DFT results

| formula | symmetry | method | mean phonon Γ/ω (r2SCAN, 300 K) [%] |
|---|---|---|---|
| Y4NiMn3O12 | P-1 | Boltzmann equation in r²SCAN | 1.9 |